At the DFT (r2SCAN) level, ilmenite-type CuVO3 (R-3, no. 148) shows a unit cell volume (hexagonal axes) of 296.6 Å³ and a number of formula units Z of 6. According to DFT (r2SCAN), W24N47Cl (P1, no. 1) has a unit-cell volume of 1464 Å³ and a number of formula units Z of 1.